Q: What does GGA-PBEsol give for LaBiO3 (space group R3c)?
A: The unit cell volume (hexagonal axes) is 499.1 Å³, the number of atoms in the cell is 30 and the volume per atom is 16.64 Å³.

Q: What does GGA-PBEsol give for Ga7NP6 (space group I-4m2)?
A: The volume of the unit cell (28 atoms) is 521.7 Å³.

Task: estimate the r²SCAN result for SnMnSr (space group P4/nmm) (remark: not the ground state).
Answer: volume of the unit cell 171.9 Å³ and number of atoms in the cell 6

Q: What does MS-B86bl give for ZrRu2Si (space group Fm-3m)?
A: The unit cell volume is 235.8 Å³ and the number of formula units Z is 4.

Q: What does r²SCAN give for Al8Ga8ScMg6LiO32 (space group P1)?
A: The cell volume V (Z = 1) is 542.1 Å³ and the volume per atom is 9.680 Å³.

Task: estimate the MACE-MPA-0 (machine-learned potential) result for ordered TiGa0.5Al0.5 (space group P4/mmm).
Answer: unit cell volume (4 atoms) 63.63 Å³ and volume per atom 15.91 Å³

Task: estimate the r²SCAN result for PdTi6Sb (space group Pm-3).
Answer: unit-cell volume 134.4 Å³ and number of atoms in the cell 8

Task: estimate the r2SCAN+rVV10 result for Tl4Cs2Se3 (space group C2/m).
Answer: unit cell volume (Z = 2) 655.6 Å³ and volume per atom 36.42 Å³

Task: estimate the HISS result for PdNiGe2Si2 (space group R-3m).
Answer: conventional cell volume (hexagonal axes, 18 atoms) 275.8 Å³

Q: What does GGA-PBEsol give for W3S7O2 (space group Cmmm)?
A: The cell volume V (24 atoms) is 587.6 Å³ and the volume per atom is 24.48 Å³.

Q: What does LDA give for CSi3 (space group P3m1)?
A: The volume of the conventional unit cell (4 atoms) is 57.56 Å³.

Task: estimate the r2SCAN+SOC result for Pt2NaSe3 (space group R-3m).
Answer: unit cell volume (hexagonal axes, Z = 6) 833.5 Å³

Q: What does HSE give for CaY2O4 (space group Fd-3m)?
A: The volume of the unit cell (56 atoms) is 881.4 Å³.

Task: estimate the MACE-MPA-0 (machine-learned potential) result for BeMn3Ta2 (space group R-3m).
Answer: cell volume (hexagonal axes) 226.8 Å³ and number of formula units Z 3

Task: estimate the HSE12s result for Sc2Zr2SiGe3As4 (space group Fmm2).
Answer: conventional cell volume 897.4 Å³ and number of formula units Z 4

Q: What does r2SCAN+D4 give for perovskite LuGaO3 (space group Pnma)?
A: The cell volume (Z = 4) is 211.7 Å³ and the volume per atom is 10.59 Å³.

Task: estimate the GGA-PBEsol result for Al5Zn3La2 (space group P4mm).
Answer: cell volume V 195.4 Å³, number of atoms in the cell 10 and volume per atom 19.54 Å³

Task: estimate the PBE+D3(BJ) result for B3 zinc(II) oxide.
Answer: unit-cell volume 97.16 Å³ and number of formula units Z 4

Task: estimate the GGA-PBEsol result for TaV2MoC4 (space group R3m).
Answer: unit cell volume (hexagonal axes, 24 atoms) 232.3 Å³

Task: estimate the HSE03 result for Ga2Co3Ge2 (space group Immm).
Answer: volume of the unit cell (Z = 2) 178.9 Å³

Task: estimate the MACE-MPA-0 (machine-learned potential) result for ZnCaO2 (space group R-3m).
Answer: unit-cell volume (hexagonal axes) 289.6 Å³ and number of formula units Z 6

Task: estimate the GGA-PBE result for ScK3I6 (space group Fm-3m).
Answer: volume of the unit cell 1936 Å³ and number of atoms in the cell 40

Q: What does r²SCAN give for EuSbSiO6 (space group P312)?
A: The unit cell volume is 107.7 Å³, the number of formula units Z is 1 and the volume per atom is 11.97 Å³.

Q: What does r²SCAN give for Al6Pb4O13 (space group I-43m)?
A: The unit cell volume is 750.3 Å³, the number of formula units Z is 2 and the volume per atom is 16.31 Å³.